According to PBEsol, Eu2CN2Cl2 [C2/m] has a magnetic moment of 2.00 μB per atom.
At the r2SCAN level, LaN4Pu2 [Cmc2_1] shows a magnetic moment of 1.00 μB per atom.
According to r2SCAN, Ga6Rh6Sr5 [Im-3m] has a magnetic moment of 0.00 μB per atom.
According to r2SCAN, Cu3Se4Ti [P-43m] has a magnetic moment of 0.00 μB per atom.
At the r2SCAN level, Co4Ti5Zr [P4/mmm] shows a magnetic moment of 0.35 μB per atom.
According to r2SCAN+rVV10, lead(IV) sulfide [P-3m1] has a magnetic moment of 0.00 μB per atom.
According to r2SCAN, L11 CoPt has a magnetic moment of 1.12 μB per atom. Measurements on CoPt (CuAu type, P4/mmm) find a saturation moment per atom of 1 μB (0 K, ordered state).
At the r2SCAN+U level, CaO5V2 [Pmmn] shows a magnetic moment of 0.00 μB per atom.
At the r2SCAN level, O14Si3TiW2 [C2] shows a magnetic moment of 0.00 μB per atom.
At the HSE06 level, Cr4Cu2CN [Pmm2] (+1.5% uniaxial strain along [001]) (remark: doubtful: the run may have ended in a false, metastable or unconverged electronic or spin state) shows a magnetic moment of 0.00 μB per atom.
At the AM05 level, Co2CuIn4Ni [Pmm2] shows a magnetic moment of 0.07 μB per atom.
At the HSE12 level, BaCrO6SrTa [F-43m] (at 4 GPa) (remark: not the ground state) shows a magnetic moment of 0.30 μB per atom.
According to r2SCAN, Co7Sn8 [P2/m] has a magnetic moment of 0.42 μB per atom.
According to r2SCAN+rVV10, As2Cl2Mg [P-3m1] has a magnetic moment of 0.00 μB per atom.
At the r2SCAN level, AlCoRhY2 [Imm2] shows a magnetic moment of 0.00 μB per atom.
According to OFR2, S2Se2SnV [Pm] (at 6 GPa) has a magnetic moment of 0.17 μB per atom.
At the r2SCAN+rVV10 level, SSeZr [P2_1/m] shows a magnetic moment of 0.00 μB per atom.
According to r2SCAN, Ba4NaO12Pu3 [C2/m] has a magnetic moment of 0.00 μB per atom.
According to r2SCAN, InIr2La5 [I4/mcm] has a magnetic moment of 0.11 μB per atom.
At the r2SCAN level, Pd2V8O15 [C2/c] shows a magnetic moment of 0.40 μB per atom.
According to r2SCAN, Al2InP3 [Cmc2_1] has a magnetic moment of 0.00 μB per atom.
According to r2SCAN, Cs2RbCu2F7 [I4/mmm] has a magnetic moment of 0.00 μB per atom.
According to r2SCAN+U, iron(III) phosphate [P6_3mc] has a magnetic moment of 0.00 μB per atom.
According to r2SCAN+rVV10, Ba2HfMnTe5 [Cmc2_1] has a magnetic moment of 0.00 μB per atom.